DFT results

| Crystal | Space group | Theory | Remark | Result |
|---|---|---|---|---|
| rhombohedral HgZnSSe | R3m | PET-OMat-S (machine-learned potential) | - | volume of the unit cell (hexagonal axes) 302.6 Å³; number of atoms in the cell 12; volume per atom 25.22 Å³ |
| In4GaBi5 | R3m | GGA-PBE | - | cell volume (hexagonal axes) 1167 Å³; number of formula units Z 3; volume per atom 38.90 Å³ |
| ζ′-Au5Sn | - | r²SCAN | - | volume of the conventional unit cell (hexagonal axes, 18 atoms) 331.0 Å³; volume per atom 18.39 Å³ |
| tetragonal Ca4Cu4Sb3As | I4mm | GGA-PBEsol | - | unit cell volume (24 atoms) 512.7 Å³ |
| monoclinic Ge2Te3 | C2/m | r²SCAN | - | cell volume V (20 atoms) 764.4 Å³ |
| rhombohedral (Br2)(NH3)2 | R-3m | vdW-DF2 | - | unit cell volume (hexagonal axes) 413.4 Å³; number of atoms in the cell 30 |
| tetragonal Cs2HgSnTe4 | I-42m | PET-OMAD-S (machine-learned potential) | - | unit cell volume 603.7 Å³; number of formula units Z 2 |
| orthorhombic NaNiWCl6 | P222_1 | r²SCAN+U+rVV10 | - | cell volume (18 atoms) 429.3 Å³ |
| HgSi2O4 | P-3m1 | HSE | - | cell volume 583.8 Å³; number of formula units Z 4; volume per atom 20.85 Å³ |
| Mg2Ge2PSb2As | C2 | GGA-PBEsol | - | conventional cell volume 429.4 Å³; number of formula units Z 2 |
| rhombohedral La2YZn2Ga2 | R-3m | r²SCAN | - | unit cell volume (hexagonal axes, 21 atoms) 474.2 Å³ |
| cubic MoZn7 | Fm-3m | r²SCAN | - | cell volume V 457.0 Å³; number of atoms in the cell 32 |
| SrAu2Zn2 | P4/nmm | PET-OMat-S (machine-learned potential) | - | volume of the unit cell (Z = 2) 220.8 Å³ |
| orthorhombic RhAuCu2Zn4 | Pmmm | SevenNet-l3i5 (machine-learned potential) | - | volume of the unit cell 113.2 Å³; number of formula units Z 1 |
| W2HfVS8 | Pmm2 | PBE+D3(BJ) | - | conventional cell volume 216.4 Å³; number of formula units Z 1 |
| orthorhombic CaNb2O4 | Pbcm | r²SCAN | - | conventional cell volume (Z = 4) 352.0 Å³; volume per atom 12.57 Å³ |
| orthorhombic AgCu3Al4 | Cmmm | HSE | - | unit-cell volume 229.8 Å³; number of atoms in the cell 16; volume per atom 14.36 Å³ |
| monoclinic La4Zn4Al3In | Pm | GGA-PBEsol | - | cell volume V 273.2 Å³; number of atoms in the cell 12 |
| tetragonal ThSiO4 | I4_1/amd | r²SCAN+U+rVV10 | - | unit cell volume (Z = 4) 321.4 Å³ |
| tetragonal GaAlN2 | P4/nmm | TPSS | - | volume of the conventional unit cell 72.00 Å³; number of formula units Z 2 |
| tetragonal YBiO4 | I4_1/amd | GGA-PBEsol | - | unit cell volume 369.8 Å³; number of formula units Z 4 |
| hcp Xe | P6_3/mmc | rev-vdW-DF2 | - | cell volume V (2 atoms) 119.9 Å³ |
| hexagonal InGaO3 | P63/mmc | optB86b-vdW | - | unit cell volume 117.5 Å³; number of atoms in the cell 10; volume per atom 11.75 Å³ |
| Al2TeS | R3m | PET-OMat-S (machine-learned potential) | doubtful: it relaxed to a cell whose proportions differ from the given one's by over 8% | cell volume (hexagonal axes, 12 atoms) 285.7 Å³ |